| Crystal | Symmetry | observed | Functional | Result |
|---|---|---|---|---|
| LiFeAs2O7 | C2 | ordered moment = 4.28 μB (for Fe, incommensurate spiral structure, neutron powder diffraction) | r2SCAN+U | largest magnetic moment from the spin density integrated over an atomic sphere 4.01 μ_B |
| ZrMn2Pd8 | No. 12 | - | r2SCAN | largest magnetic moment from the spin density integrated over an atomic sphere 4.14 μ_B |
| NbFeAs | Pnma | - | r2SCAN | largest magnetic moment from the spin density integrated over an atomic sphere 2.60 μ_B; E(best non-AM order) − E(best AM order) -7.6 meV per magnetic atom |
| SnNbMoO6 | P42nm | - | r2SCAN+U | largest magnetic moment from the spin density integrated over an atomic sphere 1.74 μ_B; average spin splitting in the highest 1 eV of occupied states 0.060 eV; average spin splitting within 1 eV above the conduction band minimum 0.035 eV; E(best non-AM order) − E(best AM order) 0.3 meV per magnetic atom |
| La2USe5 | No. 62 | - | r2SCAN+rVV10 | largest magnetic moment from the spin density integrated over an atomic sphere 1.96 μ_B; average spin splitting in the highest 1 eV of occupied states 0.010 eV; average spin splitting within 1 eV above the conduction band minimum 0.005 eV |
| MgCoTeO6 | No. 163 | - | r2SCAN+U | largest magnetic moment from the spin density integrated over an atomic sphere 0.93 μ_B |
| GdPSeS3 | No. 11 | - | r2SCAN+rVV10 | largest magnetic moment from the spin density integrated over an atomic sphere 6.98 μ_B |
| CdTcCl6 | P-31m | - | r2SCAN+rVV10 | largest magnetic moment from the spin density integrated over an atomic sphere 2.07 μ_B |
| CaTi2O4 | Pmmn | - | r2SCAN+U | largest magnetic moment from the spin density integrated over an atomic sphere 0.65 μ_B; E(best non-AM order) − E(best AM order) -8.8 meV per magnetic atom |
| U3Ni4Si4 | No. 71 | - | r2SCAN | largest magnetic moment from the spin density integrated over an atomic sphere 2.12 μ_B |
| Hf2Cr4Si5 | Ibam | - | r2SCAN | largest magnetic moment from the spin density integrated over an atomic sphere 1.62 μ_B; E(best non-AM order) − E(best AM order) -20 meV per magnetic atom |
| YFeF6 | Fm-3m | - | r2SCAN+U | largest magnetic moment from the spin density integrated over an atomic sphere 4.13 μ_B |
| ScHfFeNi | No. 99 | - | r2SCAN | largest magnetic moment from the spin density integrated over an atomic sphere 1.16 μ_B |
| Na2CuP2O7 | C2/c | - | r2SCAN+U | largest magnetic moment from the spin density integrated over an atomic sphere 0.73 μ_B; average spin splitting in the highest 1 eV of occupied states 0.024 eV; average spin splitting within 1 eV above the conduction band minimum 0.008 eV; E(best non-AM order) − E(best AM order) 0.0 meV per magnetic atom |
| FeCoSb6 | C2/m | - | r2SCAN | largest magnetic moment from the spin density integrated over an atomic sphere 1.53 μ_B; E(best non-AM order) − E(best AM order) -1.1 meV per magnetic atom |
| Fe2Al3 | No. 139 | - | r2SCAN | largest magnetic moment from the spin density integrated over an atomic sphere 1.23 μ_B |
| V2Ni9Sb | No. 123 | - | r2SCAN | largest magnetic moment from the spin density integrated over an atomic sphere 0.58 μ_B |
| Sc8Fe2Ga | No. 12 | - | r2SCAN | largest magnetic moment from the spin density integrated over an atomic sphere 1.88 μ_B |
| ScGeMoO6 | P42nm | - | r2SCAN+U | largest magnetic moment from the spin density integrated over an atomic sphere 0.55 μ_B; average spin splitting in the highest 1 eV of occupied states 0.015 eV; average spin splitting within 1 eV above the conduction band minimum 0.060 eV; E(best non-AM order) − E(best AM order) 0.4 meV per magnetic atom |
| Na3Ce2AcTe6 | No. 12 | - | r2SCAN+rVV10 | largest magnetic moment from the spin density integrated over an atomic sphere 1.05 μ_B |
| Co5RuAl6 | Cmmm | - | r2SCAN | largest magnetic moment from the spin density integrated over an atomic sphere 0.48 μ_B |
| C16H14CoN4O2S2 | P-1 | - | r2SCAN+rVV10 | largest magnetic moment from the spin density integrated over an atomic sphere 2.47 μ_B |
| K3ZnNi2F9 | No. 123 | - | r2SCAN+U | largest magnetic moment from the spin density integrated over an atomic sphere 1.74 μ_B |
| Bi4MnSe7 | No. 12 | - | r2SCAN+rVV10 | largest magnetic moment from the spin density integrated over an atomic sphere 4.34 μ_B |